Simulation summary

Within DFT-r2SCAN, SrZn(SO4)2 in R-3, No. 148 (calculated at 300 K) is found to have a single-grain lattice thermal conductivity κl (a axis, 100 nm grain) of 1.8 W/(m K), a b-axis lattice thermal conductivity of a single 100 nm grain of 1.8 W/(m K) and a phonon thermal conductivity in the c direction inside one 100 nm grain of 1.4 W/(m K).
MnRuPdSn in I-4m2, No. 119 was studied in DFT-r2SCAN, where its volume per atom equals 16 Å3/atom.